{"formula": "PbTi3O7(101) with a lanthanum oxyorthosilicate (100) overlayer", "xc": "r2SCAN+rVV10", "interface separation energy [J m-2]": 0.86, "shortest distance across the interface [angstrom]": 1.86, "interface dipole [eV]": -0.86}
{"formula": "In4S5", "sg": "C2/m, #12", "xc": "r2SCAN+rVV10", "smallest eigenvalue of the plasma frequency tensor [eV]": 2.63, "intermediate-to-maximum principal plasma frequency ratio": 0.71, "solar absorption efficiency of a flat surface [%]": 58, "visible light transmittance of a film 10 nm thick [%]": 84, "plasmonic FOM (−Re ε/Im ε) at 633 nm": 0.00, "reflectance R at λ = 633 nm [%]": 11}
{"formula": "MgZnSSe", "sg": "R3m, #160", "xc": "DFT-HSE06", "volume [A^3/atom]": 22.9}
{"formula": "Ca3Pd2Ga3Ge", "sg": "P-62m, #189", "xc": "DFT-r2SCAN", "volume [A^3/atom]": 20.4}
{"formula": "Ca4TaN4", "sg": "P-1, #2", "case": "calculated at 300 K", "xc": "DFT-r2SCAN", "percentage ratio of third-order to harmonic forces under classical thermal sampling": 15, "percent 4-phonon contribution to τ⁻¹ of heat-carrying phonons": 4, "coherences' conductivity κ_C as a percentage of total lattice thermal conductivity": 7}
{"formula": "CsFe2SnCl8", "sg": "C2/m, #12", "xc": "r2SCAN+U+rVV10", "Bader partial charge averaged over Cs sites [e]": 0.90, "Bader partial charge averaged over Fe sites [e]": 1.49, "Bader partial charge averaged over Sn sites [e]": 1.39, "Bader partial charge averaged over Cl sites [e]": -0.66}
{"formula": "Sc2PtAl3", "sg": "P63/mmc, #194", "xc": "DFT-r2SCAN", "Fermi-level DOS projected onto Sc 3d orbitals (per eV per Sc atom)": 1.20, "Fermi-level DOS projected onto Pt 5d orbitals (per eV per Pt atom)": 0.30, "Fermi-level DOS projected onto Al 3p orbitals (per eV per Al atom)": 0.19}
{"formula": "Ni2MnRhO6", "sg": "R3, #146", "xc": "r2SCAN+U", "shear modulus [GPa]": 102, "elastic modulus (E) [GPa]": 264, "ν": 0.29, "ρ [g cm⁻³]": 6.31, "bulk modulus under hydrostatic loading [GPa]": 209, "A_U": 0.23}
{"formula": "LiEu2(CN2)I3", "sg": "Fd-3m, #227", "xc": "DFT-r2SCAN", "∂E_g/∂p [meV/GPa]": -51.2, "calculated dE_g/d ln V [eV]": 1.94, "calculated change in the smallest direct energy gap per unit volumetric strain [eV]": 1.83, "d ln M/d ln V": 0.01, "bulk modulus under hydrostatic loading [GPa]": 37.8}
{"formula": "Ca2LuRuO6", "sg": "P21/c, #14", "case": "(1 0 -1) face, outermost layer O, subsurface O, O and Ca, from the bulk band edges", "xc": "DFT-r2SCAN", "valence band maximum below the vacuum level [eV]": 5.35}
{"formula": "La11Zn4Al9", "sg": "Cmmm, #65", "xc": "DFT-r2SCAN", "maximum ρλ over the transport axes [×10⁻¹⁶ Ω m²]": 67.9, "transport spin polarisation [%]": 2}
{"formula": "Y4ZnC2Bi", "sg": "P-6m2, #187", "xc": "DFT-r2SCAN", "d ln M/d ln V": 0.28, "bulk modulus under hydrostatic loading [GPa]": 77.1}
{"formula": "Ag2HgSnS4", "sg": "Pmn21, #31", "case": "conduction-band electrons", "xc": "HSE06+SOC", "thermopower at 600 K for a doping level of 1e+18 cm⁻³ [μV K⁻¹]": -336, "thermopower at 600 K for a doping level of 1e+19 cm⁻³ [μV K⁻¹]": -157, "thermopower at 600 K for a doping level of 1e+20 cm⁻³ [μV K⁻¹]": -51}
{"formula": "BeZn4Se2Te3", "sg": "Cm, #8", "case": "at 1 GPa", "xc": "GW (G0W0@HSE06)", "calculated lowest direct bandgap [eV]": 2.777}
{"formula": "Hf4RuRh3", "sg": "I4/mmm, #139", "xc": "DFT-r2SCAN", "remark": "metallic, and in good metals electrons carry most of the heat", "Pugh's ratio B/G": 3.74, "longitudinal wave velocity [km s⁻¹]": 4.37, "transverse sound velocity [km s⁻¹]": 1.94, "Debye-averaged speed of sound [km s⁻¹]": 2.19, "Debye temperature [K]": 253, "minimum lattice thermal conductivity κ_min [W/m-K]": 0.69}
{"formula": "hexagonal nickel monoselenide", "case": "calculated at 600 K", "xc": "DFT-r2SCAN", "Λ_median of heat-carrying phonons [nm]": 4.0, "median velocity of the phonons responsible for heat conduction [km s⁻¹]": 2.2, "median relaxation time of heat-carrying phonons [ps]": 1.8}
{"formula": "C13H17NO", "sg": "P21, #4", "xc": "r2SCAN+rVV10", "n-type DOS effective mass [m₀]": 6.7, "N_c at room temperature [per cm³]": 4.4e+20, "E_CB2 − E_CB1 [eV]": 0.00, "hole mass [m₀]": 9.8, "hole DOS mass m_dh [m₀]": 6.5, "effective density of states at the valence band edge at room temperature [per cm³]": 4.1e+20}
{"formula": "ZnGa2GeN4", "sg": "I-42m", "xc": "DFT-r2SCAN", "m_h* (ab plane) [m₀]": 1.0, "c-axis hole mass m_h,c [m₀]": 0.85}
{"formula": "chalcopyrite Ga2AsP", "case": "holes", "xc": "r2SCAN+SOC", "thermopower at 900 K for a doping level of 1e+18 cm⁻³ [μV K⁻¹]": 653, "thermopower at 900 K for a doping level of 1e+19 cm⁻³ [μV K⁻¹]": 456, "thermopower at 900 K for a doping level of 1e+20 cm⁻³ [μV K⁻¹]": 267, "thermopower at 900 K for a doping level of 1e+21 cm⁻³ [μV K⁻¹]": 112}
{"formula": "beta-NiZn", "sg": "Pm-3m, #221", "xc": "DFT-HSE06", "density of states N(E) averaged over approximately E_F ± 0.2 eV [states/eV per atom]": 0.469, "mean Fermi velocity ⟨v_F⟩ [10⁵ m/s]": 5.843}
{"formula": "BaAl2Sb2", "sg": "R-3m, #166", "xc": "r2SCAN+rVV10", "n(Ba 5p) per atom summed over filled states": 6.0, "barycentre of the filled part of the Ba 5p band referenced to the Fermi energy [eV]": -14.56, "n(Al 3p) per atom summed over filled states": 2.0, "n(Sb 5s) per atom summed over filled states": 1.5, "barycentre of the filled part of the Sb 5s band referenced to the Fermi energy [eV]": -10.02, "n(Sb 5p) per atom summed over filled states": 4.1}
{"formula": "ScGa3N4", "sg": "Cm, #8", "xc": "r2SCAN shifted to the HSE06 gap", "long-wavelength index of refraction": 2.31, "ε_∞": 5.32, "n(589 nm)": 2.39, "optical birefringence (λ → ∞)": 0.022, "Δn at 589 nm": 0.027, "ν_d": 22}
{"formula": "HfCoAs", "sg": "Pnma, #62", "case": "holes", "xc": "r2SCAN+SOC", "remark": "The undoped crystal's own electrons and holes change the coefficient by 10 μV/K or more up to 10²¹ per cm³ at 300 K, up to 10²¹ at 600 K and up to 10²¹ at 900 K, and the second set's often at heavier doping and lower temperature too. Those values, of which some even have their sign reversed, hang on the overlap, and on giving electrons and holes the same relaxation time. r2SCAN can close a real gap. HSE06 gives these bands no gap", "(PF/τ)_max (300 K) [×10¹⁰ W/(m K² s)]": 9.0, "(PF/τ)_max (600 K) [×10¹⁰ W/(m K² s)]": 4.9, "(PF/τ)_max (900 K) [×10¹⁰ W/(m K² s)]": 0.77}
{"formula": "Sc2CoNiGa4", "sg": "Amm2", "xc": "DFT-r2SCAN", "DOS at E_F [per eV per atom]": 0.59}